Calculated properties

formula  symmetry  method  result
Er₆CsCI₁₂  R3̄, rhombohedral  r²SCAN+rVV10  average on-site IFC (Cs) 13 N/m; average on-site IFC (Er) 127 N/m; average on-site IFC (C) 53 N/m; average on-site IFC (I) 61 N/m
hexagonal GeSb₂Te₄  R3̄m, rhombohedral  r²SCAN+rVV10  average on-site IFC (Ge) 40 N/m; average on-site IFC (Sb) 68 N/m; average on-site IFC (Te) 67 N/m
MoWS₄  P6̄m2, hexagonal  r²SCAN+rVV10  average on-site IFC (W) 447 N/m; average on-site IFC (Mo) 423 N/m; average on-site IFC (S) 219 N/m